First-principles data

- Ba4Hf3S10 (100) in I4/mmm, Ba4Hf3S10-terminated, with Ba4Hf3S10 beneath: r2SCAN+rVV10 γ_surf 0.7 J/m^2
- trigonal Ta2N(0001)/tetragonal CaHCl(001): r2SCAN+rVV10 with HSE06 band edges (remark: this method failed a lab check: a barrier's change between two metals on one substrate) barrier height ΦBn 1.54 eV, barrier height ΦBp 3.38 eV
- N2SZr2 in I4/mmm: hybrid DFT (HSE06) frequency of the lowest Γ-point optical mode (negative values denote imaginary frequencies) 12.48 1/cm
- W(110)/AlN(10−10) interface: r2SCAN+rVV10 vertical distance across the interface 2.08 angstrom
- Ce2CoSe4 in P21: DFT (r2SCAN) (remark: not an altermagnet) current spin polarization along the optimal direction 0.00 %, maximal altermagnetic spin-splitting energy 0.00 eV, average altermagnetic spin splitting 0.000 eV
- AgPt2Se3 in P-3m1, neutral Ag_Pt (6-fold site), 36-site supercell, all Δμ = 0 relative to the elemental phases: hybrid DFT (HSE06) (remark: doubtful: it includes the strain energy of another functional's geometry) formation energy E_f 1.8 eV
- Mg4N4Ti in P-1: AMSET without the carriers' screening of phonons (r2SCAN's bands fitted to HSE06's, with spin-orbit coupling) fraction of hole scattering due to polar phonons in the pure crystal at 900 K 89 %, AMSET peak σS² along the most favorable axis divided by σS² along the least favorable axis at equal p-type doping and 900 K 1.4, AMSET best-axis power factor S²σ at optimal hole doping at 900 K 3.7 μW/(cm K²), AMSET electrical conductivity at 900 K for a hole concentration of 10¹⁹ cm⁻³ 1 S/cm, AMSET-calculated mobility at 900 K for a hole concentration of 10¹⁹ cm⁻³ 1 cm2/V·s
- F6InSb in C2/m: DFT (r2SCAN) formation energy from the elements -2.6 eV/atom
- NiCu in Pmmn: r2SCAN + SOC orbital magnetic moment of nickel with spins along the a axis 0.056 μ_B, orbital moment μL of Ni for b-axis magnetisation 0.045 μ_B
- Ta2W7 in P-3m1: MACE-MPA-0 (machine-learned potential) bulk modulus K 353 GPa
- pyrite-type P2Pt in Pa-3, O_P, at the defect's most favorable μ limit: r2SCAN with HSE06 band edges (remark: further charges may be stable) formation energy ΔEf with the Fermi level at the center of the bandgap 1.92 eV
- Cu5Mn in C2/m: DFT (r2SCAN) orbital-resolved DOS at EF for Mn 3d (eV⁻¹ per Mn atom) 0.51, orbital-resolved DOS at EF for Cu 3d (eV⁻¹ per Cu atom) 0.093
- CuO8SrW2 in P-1: r2SCAN+U cell volume per atom 14 Å^3/atom
- Ag2AsBa2P in P-6m2: r2SCAN+rVV10 average frequency weighted by the Ba partial VDOS 87 1/cm, average frequency weighted by the Ag partial VDOS 94 1/cm, average frequency weighted by the As partial VDOS 137 1/cm, average frequency weighted by the P partial VDOS 199 1/cm
- BaBr2F2Sr in P4mm: r2SCAN + SOC r²SCAN energy gap with spin-orbit interaction 5.25 eV
- CdPdTeO6 in P-31c: DFT (r2SCAN) valence-band hole effective mass within the ab plane 4.6 m₀, hole effective mass along the c axis 2.4 m₀